Calculated properties

- CaFe2P2 in I4/mmm, no. 139: DFT (r2SCAN) unit cell volume (Z = 2) 143.5 Å³
- RuTa2O7F in Cmmm, no. 65: DFT (r2SCAN) cell volume 257.6 Å³, number of atoms in the cell 22
- Sc3In2Ga in P4/mmm: PET-MAD-S 1.6 (machine-learned potential) conventional cell volume 126.1 Å³, number of formula units Z 1, volume per atom 21.02 Å³
- In3GaAsSb3 in R3m: MS0 cell volume (hexagonal axes) 765.0 Å³, number of formula units Z 3
- rhombohedral perovskite LaCrO3: DFT-PBEsol (remark: not the ground state) volume of the unit cell (hexagonal axes, Z = 6) 344.9 Å³, volume per atom 11.50 Å³
- Hg3Se2Te in P3m1, no. 156: PBEsol+U+D4 unit cell volume (6 atoms) 180.2 Å³
- RbCuSe in P63/mmc, no. 194: DFT (LDA) conventional cell volume 144.2 Å³, number of formula units Z 2
- Ru2Ni3Cu2 in R3m, no. 160: MACE-MPA-0 (machine-learned potential) cell volume (hexagonal axes) 258.3 Å³, number of formula units Z 3
- Ag4C4N4Te3S in Pm, no. 6: DFT-PBEsol unit cell volume 383.6 Å³, number of formula units Z 1, volume per atom 23.98 Å³
- NbInSn in Cmcm: r2SCAN+SOC unit cell volume 249.3 Å³, number of atoms in the cell 12
- CH7P7O4 in Pc, no. 7: r2SCAN+D3(BJ) cell volume (Z = 2) 546.5 Å³, volume per atom 14.38 Å³
- WRe3S4Te4 in R3m, no. 160: DFT (r2SCAN) conventional cell volume (hexagonal axes, 36 atoms) 787.1 Å³
- In10P8SbAs in Pm, no. 6: GFN1-xTB (tight binding) unit cell volume 547.7 Å³, number of formula units Z 1, volume per atom 27.38 Å³
- SiO2 in P6322: non-SCC DFTB (tight binding) cell volume V (12 atoms) 176.8 Å³, volume per atom 14.73 Å³
- Mg3Cd2ZnTe6 in P3m1, no. 156: hybrid DFT (HSE06) volume of the unit cell (12 atoms) 401.8 Å³
- Hf4Ti2C in R-3m, no. 166: DFT (r2SCAN) conventional cell volume (hexagonal axes) 385.6 Å³, number of atoms in the cell 21